crystal  symmetry  method  remark  result
Sr3GeSe4  Pmm2  r2SCAN and r2SCAN+rVV10  signs depend on the cell's orientation  ionic Pockels coefficient r51 69.2 pm/V; ionic Pockels coefficient r42 14.4 pm/V; ionic Pockels coefficient r33 2.64 pm/V; ionic Pockels coefficient r13 -2.19 pm/V; ionic Pockels coefficient r23 -0.10 pm/V
Sr4SbPO  I4mm  r2SCAN and r2SCAN+rVV10  signs depend on the cell's orientation  ionic Pockels coefficient r13 1.33 pm/V; ionic Pockels coefficient r33 -0.67 pm/V; ionic Pockels coefficient r51 0.70 pm/V
Zn3BeS4  R3m  r2SCAN  signs depend on the cell's orientation  ionic Pockels coefficient r33 0.23 pm/V; ionic Pockels coefficient r22 0.08 pm/V; ionic Pockels coefficient r51 -0.08 pm/V; ionic Pockels coefficient r13 -0.04 pm/V
Nd2(C3H2O6)3·6H2O  R32  r2SCAN and r2SCAN+rVV10  signs depend on the cell's orientation  ionic Pockels coefficient r11 -0.43 pm/V; ionic Pockels coefficient r41 -0.33 pm/V
keatite SiO2  -  r2SCAN  signs depend on the cell's orientation  ionic Pockels coefficient r41 0.15 pm/V
LaTaN3  Cm  r2SCAN  signs depend on the cell's orientation  ionic Pockels coefficient r11 7.24 pm/V; ionic Pockels coefficient r21 6.18 pm/V; ionic Pockels coefficient r31 5.18 pm/V; ionic Pockels coefficient r62 3.84 pm/V; ionic Pockels coefficient r53 1.23 pm/V; ionic Pockels coefficient r51 0.12 pm/V
AgGaSeS  Cc  r2SCAN  signs depend on the cell's orientation  ionic Pockels coefficient r51 1.25 pm/V; ionic Pockels coefficient r42 -1.29 pm/V; ionic Pockels coefficient r13 1.12 pm/V; ionic Pockels coefficient r23 -1.21 pm/V; ionic Pockels coefficient r53 0.05 pm/V; ionic Pockels coefficient r31 -0.10 pm/V
SrAs  P-62m  r2SCAN and r2SCAN+rVV10  signs depend on the cell's orientation  ionic Pockels coefficient r11 -0.06 pm/V
BaB2O4  R3c  r2SCAN  signs depend on the cell's orientation  ionic Pockels coefficient r22 1.69 pm/V; ionic Pockels coefficient r51 -0.37 pm/V; ionic Pockels coefficient r13 0.06 pm/V; ionic Pockels coefficient r33 -0.07 pm/V
defect chalcopyrite CdGa2Te4  I-4  r2SCAN and r2SCAN+rVV10  signs depend on the cell's orientation  ionic Pockels coefficient r41 -0.76 pm/V; ionic Pockels coefficient r63 0.09 pm/V; ionic Pockels coefficient r51 0.16 pm/V; ionic Pockels coefficient r13 0.11 pm/V
BaGa2GeS6  P1  r2SCAN  signs depend on the cell's orientation  ionic Pockels coefficient r11 0.73 pm/V; ionic Pockels coefficient r33 1.56 pm/V; ionic Pockels coefficient r22 0.88 pm/V; ionic Pockels coefficient r43 -0.63 pm/V; ionic Pockels coefficient r21 -0.94 pm/V; ionic Pockels coefficient r12 0.82 pm/V
Ca2LaVN4  Pmn2_1  r2SCAN  signs depend on the cell's orientation  ionic Pockels coefficient r33 -4.69 pm/V; ionic Pockels coefficient r23 1.25 pm/V; ionic Pockels coefficient r13 0.96 pm/V; ionic Pockels coefficient r51 0.27 pm/V; ionic Pockels coefficient r42 0.07 pm/V